At the r2SCAN + SOC level, La2MnCo2 [Immm] shows a m_L(Co) with spins along the a direction of 0.052 μB.
According to r2SCAN + SOC, Mn2CrAl [Fm-3m] has a m_L(Mn) with spins along the a direction of 0.004 μB and a m_L(Cr) with spins along the a direction of -0.017 μB.